DFT results

r2SCAN+rVV10 with HSE06 band edges predicts that Mg2Ge (111) (Fm-3m) grown on InSe (0001) (P63/mmc) has a VBO (film relative to the substrate) of 1.34 eV and a CBO (film relative to the substrate) of 0.637 eV.

r2SCAN+rVV10 with HSE06 band edges predicts that Ag2SO4 (001) (Fddd) grown on YOF (0001) (R-3m) has a VBO (film relative to the substrate) of 0.77 eV and a CBO (film relative to the substrate) of -2.72 eV.

r2SCAN+rVV10 predicts that F-43m GaSb(110) on I-42d CdSnAs2(110) (remark: not checked against measurements) has a VBO (film relative to the substrate) of 0.56 eV and a CBO (film relative to the substrate) of 0.85 eV.

r2SCAN+rVV10 with HSE06 band edges predicts that Pa-3 MgSe2(110) on P63/mmc MoTe2(0001), fit 2 has a VBO (film relative to the substrate) of -0.642 eV and a CBO (film relative to the substrate) of 0.815 eV.